DFT results

Cd6SeS3Te2 (C2); BEEF-vdW; conventional cell volume (24 atoms): 733.5 Å³
K2Pd3S4 (Fddd); r²SCAN+rVV10; unit cell volume (Z = 8): 1634 Å³
PtMoHf2 (Fm-3m); GGA-PBEsol; volume of the unit cell: 277.3 Å³; number of formula units Z: 4
Co4Ge3Sb6Se3 (R-3); r²SCAN+rVV10; conventional cell volume (hexagonal axes): 1972 Å³; number of formula units Z: 6
Ag3Sb (P63/mmc); PBE+D3(BJ); unit cell volume: 165.8 Å³; number of formula units Z: 2; volume per atom: 20.73 Å³
Cs3Pb2I2Br5 (I4/mmm); r²SCAN+rVV10; unit-cell volume (Z = 2): 1048 Å³
AgPN2 (I-42d); PET-OMat-S+D3(BJ) (machine-learned potential); unit cell volume (Z = 4): 175.5 Å³; volume per atom: 10.97 Å³
SnGaTi4 (P-6m2); LDA; volume of the unit cell: 96.91 Å³; number of atoms in the cell: 6
CaTiN2 (P-6m2); SevenNet-l3i5 (machine-learned potential); conventional cell volume: 55.41 Å³; number of atoms in the cell: 4
TiHfFeLiO6 (R3); GGA-PBEsol; unit cell volume (hexagonal axes, 30 atoms): 317.4 Å³
Li3BiTe4 (Cmmm); r²SCAN; unit-cell volume: 427.1 Å³; number of atoms in the cell: 16
Zn6CdSe3Te4 (R3m); PET-MAD-S 1.6 (machine-learned potential); unit cell volume (hexagonal axes, 42 atoms): 1126 Å³
rutile TaO2 (P42/mnm); GGA-PBE; unit cell volume: 71.90 Å³; number of atoms in the cell: 6
In8IrCu3 (Pm-3m); HSE; unit-cell volume: 255.8 Å³; number of atoms in the cell: 12
VInTe3 (P21/m); r²SCAN+rVV10; unit cell volume (10 atoms): 299.2 Å³
Sr5Ge3F (I4/mcm); r²SCAN; unit cell volume (Z = 4): 1039 Å³
Ti2Ag (I4/mmm); PET-OMat-S (machine-learned potential); unit cell volume (Z = 2): 103.9 Å³
Ni3Co (P4/nmm); EAM (force field); unit cell volume (Z = 2): 87.70 Å³
Sc2Se2Te (I-4m2); SevenNet-0 (machine-learned potential); unit-cell volume (Z = 2): 291.9 Å³
Pd2Ti (I4/mmm); GGA-PBEsol; volume of the unit cell (Z = 2): 89.38 Å³; volume per atom: 14.90 Å³
Cd3HgO4 (Pmmm); r²SCAN; conventional cell volume: 107.0 Å³; number of atoms in the cell: 8
AlBa2 (P-62m); GGA-PBEsol; volume of the unit cell (Z = 3): 364.7 Å³; volume per atom: 40.52 Å³
ZrTaTe4 (P2/m); r²SCAN+rVV10; volume of the conventional unit cell: 172.8 Å³; number of atoms in the cell: 6
BiSb3Se6 (Pm); r²SCAN+D3(BJ)+SOC; unit cell volume: 276.4 Å³; number of formula units Z: 1; volume per atom: 27.64 Å³
Co2MnO6H (Cm); r²SCAN+rVV10; unit-cell volume: 164.8 Å³; number of formula units Z: 2; volume per atom: 8.240 Å³
MgGeP2 (P-4m2); r²SCAN; unit-cell volume (4 atoms): 87.83 Å³
SnZr3 (Pm-3m); PET-MAD-S 1.6 (machine-learned potential); unit cell volume: 88.05 Å³; number of formula units Z: 1; volume per atom: 22.01 Å³
Ga2MgN2 (P63/mmc); r²SCAN; unit cell volume: 232.0 Å³; number of formula units Z: 4; volume per atom: 11.60 Å³
NiPdLa2Si4 (Amm2); PET-OMat-S (machine-learned potential); cell volume (16 atoms): 306.3 Å³
Mo2Nb3C (C2/m); r²SCAN; cell volume V (Z = 26): 2365 Å³
InZr2N (R-3m); MACE-MPA-0 (machine-learned potential); cell volume V (hexagonal axes): 211.2 Å³; number of formula units Z: 3; volume per atom: 17.60 Å³
Mg2ScPd2 (P-3m1); r²SCAN; volume of the unit cell (Z = 1): 97.33 Å³